DFT results

formula  symmetry  method  volume of the unit cell [Å³]  number of atoms in the cell
Ta4KO9F3  P213  PBEsol  1174  68